Computed values

H6 Ir1 Na1 Pb1 (P3m1) / r²SCAN / density: 6.706 g/cm³ / mean distance to the nearest neighbour: 1.848 Å / lattice constant a: 4.957 Å / lattice constant c: 4.985 Å / mean distance from the Na site to its 9 nearest neighbours: 2.489 Å
AgBi6S9 (C2/m) / r²SCAN+rVV10 / elastic constant (C46): 0.7 GPa
MnGa2Se2S2 (C2) / HSE06 / theoretical least direct gap: 3.12 eV
wurtzstannite Cu$_{2}$CdGeS$_{4}$, (210) surface plane / r²SCAN / adsorption energy of whole H2 in r2SCAN: -0.08 eV
Al1 Ge1 P1 (P3m1), v$_{\mathrm{Ge}}$ defect, Wyckoff 1c, x = 2/3, y = 1/3, z = 0.65 / r²SCAN with HSE06 band edges (remark: further charges may be stable) / transition level above valence band (0/-1): 0.74 eV / transition level below conduction band (0/-1): 0.54 eV / transition level above valence band (-1/-2): 1.24 eV / transition level below conduction band (-1/-2): 0.05 eV
Hg1 K1 Li1 Te2 (I-4m2) / r²SCAN+rVV10 shifted to the HSE06 gap / refractive index at long wavelengths: 2.70 / electronic permittivity: 7.28 / refractive index at 589 nm: 3.16 / birefringence at long wavelengths: 0.160 / birefringence at 589 nm: 0.023 / onset of direct absorption at 1 per μm: 1.42 eV
Fe1 O4 U1 (Pbcn), (010) surface plane / r²SCAN / surface energy: 1.1 J/m2
Ti2TaW6 (C2/m) / PET-OMat-S (machine-learned potential) / volume: 16 Å³/atom
O8 Pb3 Zr1 (C2/c) / HSE06 / energy of formation: -1.4 eV/atom
Nb1 Pt1 Ru2 (P4/mmm) / PBEsol / resistivity times mean free path, ρλ (mean over directions): 7.865 10⁻¹⁶ Ω m² / resistivity times mean free path, ρλ (in the basal plane): 7.332 10⁻¹⁶ Ω m² / resistivity times mean free path, ρλ (along c): 9.203 10⁻¹⁶ Ω m² / Poisson's ratio (Hill average): 0.258 / longitudinal speed of sound in a polycrystal: 6.155 km/s / transverse speed of sound in a polycrystal: 3.518 km/s
C$_{10}$H$_{4}$N$_{2}$S$_{2}$ (P-1) / r²SCAN+rVV10 / bulk over shear modulus: 2.84 / longitudinal sound speed: 3.70 km/s / transverse sound speed: 1.81 km/s / mean sound speed: 2.03 km/s / Debye temperature: 263 K / minimum lattice thermal conductivity: 0.77 W/(m K)
C$_{12}$H$_{12}$N$_{2}$ (P-1) / r²SCAN+rVV10 / nearest neighbours (H–N): 1.03 Å / nearest neighbours (C–H): 1.08 Å / nearest neighbours (C–N): 1.33 Å / nearest neighbours (C–C): 1.38 Å